First-principles data

crystal & symmetry & system & method & remark & result \\
\hline
KNOF2 & Pnma & (100) surface, ending in 2 F over K, from the bulk band edges & HSE & - & surface electron affinity χ 3.19 eV \\
(010) BaAl4O7 surface & Pnma & Al termination above 2 O, from the bulk band edges & HSE & - & surface electron affinity χ 2.02 eV \\
Rb2AuCuTe2 & - & (100) film, about 8 Å thick (on the ordered crystal's own axes), with Tl for the outermost Rb & TASK & - & electron affinity χ 3.64 eV \\
(11-20) SrCaNCl surface & R3m & d_slab = 3.7 Å & r²SCAN & - & surface electron affinity χ 1.35 eV \\
KGaBr4 & R3c & (11-20) surface, ending in 2 Br over Br, from the bulk band edges & r2SCAN+rVV10 & - & surface electron affinity χ 3.34 eV \\
zirconium(IV) molybdate (ZrMo2O8) & C2/m & (001) surface, O termination above Mo, from the bulk band edges & r2SCAN+rVV10 & - & surface electron affinity χ 5.74 eV \\
(021) MnF5 surface & P21 & F termination above F, from the bulk band edges & HSE & The electron affinity lies outside the usual range, so it may be wrong & surface electron affinity χ 9.19 eV \\
(110) Ca3SnSe4 surface & P4/mmm & d_slab = 14.7 Å & LDA & - & surface electron affinity χ 3.46 eV \\